Computed values

formula, space group, method, volume of the unit cell (Z = 1) [Å³]
TiAuCu₂, P4/mmm, GGA-PBEsol, 56.59